Compound & Space group & Method & Magnetic moment per formula unit [μB] \\
\hline
ferric oxide (Fe$_{2}$O$_{3}$) & Cm & PBE+U & 0.00 \\
Hg$_{2}$Cd$_{2}$TeSe$_{3}$ & C2 & r2SCAN+rVV10 & 0.00 \\